## layered perovskite Sr2IrO4
r²SCAN results
DOS at the Fermi level (SOC included): 0.28 per eV per atom

## Er5Co4Si14 [#14]
r²SCAN results
remark: 4f levels left out
calculated energy gap: 0.00 eV

## Ta2B/Si(110)
r²SCAN results
interface energy per unit area: 1.15 J/m^2

## beta-Si3N4, Fe replacing Si
r2SCAN with HSE06 band edges results
ε(1+/0) − E_v: 0.49 eV
E_c − ε(1+/0): 5.28 eV
ε(0/1-) − E_v: 1.24 eV
E_c − ε(0/1-): 4.53 eV
ε(1-/2-) − E_v: 4.03 eV
E_c − ε(1-/2-): 1.74 eV

## Pb3SnTe4 [#221]
HSE06+SOC results
undoped Seebeck coefficient at room temperature in the density-of-states scattering model: -32 μV/K
undoped Seebeck coefficient at 600 K in the density-of-states scattering model: -16 μV/K
undoped Seebeck coefficient at 900 K in the density-of-states scattering model: -19 μV/K

## CaCu2SiTe4 [#121]
r2SCAN+D4 results
volume per atom: 29.1 Å³ per atom

## GdMg2 [#227]
r²SCAN results
N(E_F): 0.74 per eV per atom

## PbTe3 [#123]
HSE06 results
calculated band gap including spin-orbit coupling: 0.00 eV